First-principles data

Q: What does r²SCAN0 give for thio-LISICON Li<sub>4</sub>GeS<sub>4</sub>?
A: The volume of the unit cell is 664.2 Å³, the number of formula units Z is 4 and the volume per atom is 18.45 Å³.

Q: What does AM05+U give for Zr<sub>2</sub>NiS<sub>4</sub> (Cm)?
A: The volume of the unit cell (Z = 2) is 257.1 Å³.

Task: estimate the r²SCAN result for GeSn<sub>8</sub>C (R3m).
Answer: volume of the unit cell (hexagonal axes) 904.8 Å³ and number of atoms in the cell 30

Task: estimate the r²SCAN result for rutile osmium dioxide.
Answer: volume of the unit cell 63.72 Å³ and number of atoms in the cell 6